DFT results

| Crystal | Space group | Case | Theory | Remark | Result |
|---|---|---|---|---|---|
| SrCa<sub>5</sub>S<sub>6</sub> | C2/m | 300 K | DFT (r2SCAN) | - | κ<sub>ph</sub> 9.6 W/mK; monoisotopic lattice thermal conductivity 9.9 W/mK; lattice contribution to the thermal conductivity with 100 nm grains 5.8 W/mK; phonon thermal diffusivity 6.0 mm²/s; C<sub>V</sub> 1.61 MJ/(m³ K); heat-capacity-weighted anharmonic linewidth-to-frequency ratio in percent 0.78 |
| CaCoGe2O6 | C2/c | at 300 K | r2SCAN+U | - | κ<sub>ph</sub> 5.3 W/mK; monoisotopic lattice thermal conductivity 5.3 W/mK; lattice contribution to the thermal conductivity with 100 nm grains 3.9 W/mK; phonon thermal diffusivity 2.0 mm²/s; C<sub>V</sub> 2.60 MJ/(m³ K); heat-capacity-weighted anharmonic linewidth-to-frequency ratio in percent 2.0 |
| Ba<sub>3</sub>MgGe<sub>2</sub> | Ibam | 300 K | DFT (r2SCAN) | - | κ<sub>lat</sub> (a axis) 1.2 W/mK; b-axis lattice thermal conductivity 1.1 W/mK; c-axis lattice thermal conductivity 1.2 W/mK |
| hexagonal MoP | - | 600 K | DFT (r2SCAN) | metallic, and in good metals electrons carry most of the heat; by r2SCAN, their part is 66 W/(m K) at 300 K; the lattice part leaves out scattering by electrons, so may be too high | κ<sub>ph</sub> 24 W/mK; monoisotopic lattice thermal conductivity 25 W/mK; lattice contribution to the thermal conductivity with 100 nm grains 15 W/mK; phonon thermal diffusivity 8.6 mm²/s; C<sub>V</sub> 2.75 MJ/(m³ K); heat-capacity-weighted anharmonic linewidth-to-frequency ratio in percent 0.76 |
| AgSeO4 | C2/c | at 300 K | DFT (r2SCAN) | - | κ<sub>lat</sub> (a axis) 3.8 W/mK; b-axis lattice thermal conductivity 1.1 W/mK; c-axis lattice thermal conductivity 3.7 W/mK |
| RbVP<sub>2</sub>S<sub>7</sub> | C2 | 300 K | r2SCAN+rVV10 | - | κ<sub>lat</sub> (a axis) 1.3 W/mK; b-axis lattice thermal conductivity 0.74 W/mK; c-axis lattice thermal conductivity 0.47 W/mK |
| Ca4IrO6 | R-3c | at 600 K | DFT (r2SCAN) | - | κ<sub>lat</sub> (a axis) 1.8 W/mK; b-axis lattice thermal conductivity 1.8 W/mK; c-axis lattice thermal conductivity 3.0 W/mK |
| Ca<sub>2</sub>MgAsP | Cmc2<sub>1</sub> | 300 K | DFT (r2SCAN) | - | κ<sub>lat</sub> (a axis) 4.7 W/mK; b-axis lattice thermal conductivity 2.7 W/mK; c-axis lattice thermal conductivity 3.3 W/mK |
| BaMnIrO<sub>6</sub> | P312 | 600 K | r2SCAN+U | - | κ<sub>lat</sub> (a axis) 3.1 W/mK; b-axis lattice thermal conductivity 3.1 W/mK; c-axis lattice thermal conductivity 1.7 W/mK |
| hexagonal AlMnNd3S7 | P63 | for T = 300 K | DFT (r2SCAN) | - | κ<sub>ph</sub> 1.9 W/mK; monoisotopic lattice thermal conductivity 1.9 W/mK; lattice contribution to the thermal conductivity with 100 nm grains 1.3 W/mK; phonon thermal diffusivity 1.1 mm²/s; C<sub>V</sub> 1.70 MJ/(m³ K); heat-capacity-weighted anharmonic linewidth-to-frequency ratio in percent 2.4 |
| Hg<sub>2</sub>GeO<sub>4</sub> | Fddd | 600 K | r2SCAN+rVV10 | - | κ<sub>lat</sub> (a axis) 1.3 W/mK; b-axis lattice thermal conductivity 0.81 W/mK; c-axis lattice thermal conductivity 2.6 W/mK |
| MgCo2(PO4)2 | P21/c | at 600 K | r2SCAN+U | - | κ<sub>lat</sub> (a axis) 2.9 W/mK; b-axis lattice thermal conductivity 1.9 W/mK; c-axis lattice thermal conductivity 2.8 W/mK |
| Nb<sub>3</sub>Si | I-4 | 300 K | DFT (r2SCAN) | metallic, and in good metals electrons carry most of the heat; the lattice part leaves out scattering by electrons, so may be too high | κ<sub>ph</sub> 6.7 W/mK; monoisotopic lattice thermal conductivity 6.8 W/mK; lattice contribution to the thermal conductivity with 100 nm grains 3.9 W/mK; phonon thermal diffusivity 3.1 mm²/s; C<sub>V</sub> 2.20 MJ/(m³ K); heat-capacity-weighted anharmonic linewidth-to-frequency ratio in percent 0.70 |
| BiFe2ScO6 | R3 | at 600 K | r2SCAN+U | - | κ<sub>lat</sub> (a axis) 2.5 W/mK; b-axis lattice thermal conductivity 2.5 W/mK; c-axis lattice thermal conductivity 2.2 W/mK |
| YTiO<sub>3</sub> | Cc | 600 K | r2SCAN+U | - | κ<sub>ph</sub> 2.9 W/mK; monoisotopic lattice thermal conductivity 2.9 W/mK; lattice contribution to the thermal conductivity with 100 nm grains 2.4 W/mK; phonon thermal diffusivity 0.95 mm²/s; C<sub>V</sub> 3.04 MJ/(m³ K); heat-capacity-weighted anharmonic linewidth-to-frequency ratio in percent 4.7 |
| BaAl<sub>2</sub>TeO<sub>6</sub> | C2/c | 300 K | DFT (r2SCAN) | - | κ<sub>lat</sub> (a axis) 3.9 W/mK; b-axis lattice thermal conductivity 2.9 W/mK; c-axis lattice thermal conductivity 4.0 W/mK |
| double perovskite Ba<sub>2</sub>ZnWO<sub>6</sub> | - | 300 K | DFT (r2SCAN) | - | κ<sub>ph</sub> 4.5 W/mK; monoisotopic lattice thermal conductivity 4.6 W/mK; lattice contribution to the thermal conductivity with 100 nm grains 3.6 W/mK; phonon thermal diffusivity 1.8 mm²/s; C<sub>V</sub> 2.53 MJ/(m³ K); heat-capacity-weighted anharmonic linewidth-to-frequency ratio in percent 2.2 |
| BaGa<sub>2</sub>GeSe<sub>6</sub> | P1 | 600 K | r2SCAN+rVV10 | - | κ<sub>lat</sub> (a axis) 0.47 W/mK; b-axis lattice thermal conductivity 0.48 W/mK; c-axis lattice thermal conductivity 0.45 W/mK |
| NiSnF<sub>6</sub> | R-3 | 300 K | r2SCAN+U | - | κ<sub>lat</sub> (a axis) 6.2 W/mK; b-axis lattice thermal conductivity 6.2 W/mK; c-axis lattice thermal conductivity 9.3 W/mK |
| AsP<sub>3</sub> | Cm | 300 K | r2SCAN+rVV10 | - | κ<sub>lat</sub> (a axis) 9.2 W/mK; b-axis lattice thermal conductivity 46 W/mK; c-axis lattice thermal conductivity 28 W/mK |
| Rb<sub>2</sub>PdP<sub>2</sub> | Cmcm | 300 K | r2SCAN+rVV10 | - | κ<sub>ph</sub> 1.2 W/mK; monoisotopic lattice thermal conductivity 1.2 W/mK; lattice contribution to the thermal conductivity with 100 nm grains 0.96 W/mK; phonon thermal diffusivity 0.84 mm²/s; C<sub>V</sub> 1.38 MJ/(m³ K); heat-capacity-weighted anharmonic linewidth-to-frequency ratio in percent 2.5 |
| HgGa<sub>4</sub>Sb<sub>4</sub>Te | R3m | 600 K | r2SCAN+rVV10 | - | κ<sub>lat</sub> (a axis) 1.8 W/mK; b-axis lattice thermal conductivity 1.8 W/mK; c-axis lattice thermal conductivity 0.50 W/mK |
| monoclinic H2MnO7P2 | C2/c | for T = 600 K | r2SCAN+U | - | κ<sub>lat</sub> (a axis) 1.8 W/mK; b-axis lattice thermal conductivity 1.9 W/mK; c-axis lattice thermal conductivity 1.5 W/mK |
| Y3CuGeSe7 | P63 | at 600 K | DFT (r2SCAN) | - | κ<sub>lat</sub> (a axis) 0.81 W/mK; b-axis lattice thermal conductivity 0.81 W/mK; c-axis lattice thermal conductivity 0.79 W/mK |